Computed values

When CaNi3ZnAl [P2/m] is calculated with HISS, the elastic Debye temperature is 408.0 K.
We ran r2SCAN+D3(BJ) on iron monosulfide [P4/nmm] (-2% axial strain in the [100] direction) (remark: without LO-TO splitting) and found that its top optical phonon is 432 cm-1.
We ran HSE06+BSE on trigonal silver(I) dicyanamide and found that its binding energy of the lowest direct exciton is 0.679 eV, its energy of the lowest bright exciton is 3.892 eV and its refractive index at 589 nm with excitons is 2.105.
When rock-salt LiBr [Fm-3m] (on the r2SCAN structure) is calculated with RPA, the bulk modulus is 30 GPa. Experiment gives it a bulk modulus of 23.83 GPa (rock salt, 300 K, isothermal, from single-crystal elastic constants, ultrasonic pulse).
When half-Heusler HfIrSb [F-43m] is calculated with LDA, the hole mass (harmonic mean over directions) is 0.298 m_e.
When CaAgFeF6 [P42nm] is calculated with r2SCAN+U and HSE06, the electronic permittivity is 2.35, the ionic permittivity is 4.70, the refractive index is 1.53, the birefringence is 0.021, the reflectance below the gap is 0.044 and the electronic polarisability is 9.83 Å³ per formula unit.
When Mg3Ti3In2 [Amm2] is calculated with PBEsol, the energy of formation is -0.1 eV/atom.
We ran r2SCAN on the random-alloy phase of CuAlxSc1−xO2 (x = 0.9) [P63/mmc] and found that its mixing energy is 19.4 meV/atom, its interaction parameter is 0.863 eV per shared site, its density is 5.08 g/cm³ and its volume above Vegard's law is 0.1 %.
We ran HSE06 on an oxygen dopant on an arsenic site (OAs) in MgCdSi2As4 [I-4] and found that its transition level above valence band (+1/0) is 0.79 eV, its transition level below conduction band (+1/0) is 1.09 eV, its transition level above valence band (0/-1) is 1.02 eV and its transition level below conduction band (0/-1) is 0.86 eV.
When Ni4TiGeO8 [F-43m] (at a temperature of 300 K) is calculated with r2SCAN+U, the frequency below which heat is carried in 100 nm grains (50%) is 115 cm-1 and the frequency below which heat is carried in 100 nm grains (90%) is 236 cm-1.
When SrPb3S4 [Cmmm] is calculated with r2SCAN+rVV10, the electron density of states mass is 0.35 m_e, the effective density of conduction states at 300 K is 5.2e+18 per cm³, the distance to the next conduction band is 0.26 eV, the hole mass is 0.18 m_e, the hole density of states mass is 0.21 m_e and the effective density of valence states at 300 K is 2.4e+18 per cm³.
When a nickel dopant on a magnesium site (NiMg) in BaMg3(CO3)4 [R32] (under the most favorable growth conditions for the defect) is calculated with r2SCAN with HSE06 band edges (remark: further charges may be stable), the formation energy with Fermi level at valence band top (charge 0) is 0.28 eV, the formation energy with Fermi level at valence band top (charge -1) is 5.23 eV, the formation energy with Fermi level at valence band top (charge -2) is 10.93 eV, the formation energy with Fermi level at valence band top (charge -3) is 17.41 eV and the formation energy with Fermi level at valence band top (charge -4) is 23.26 eV.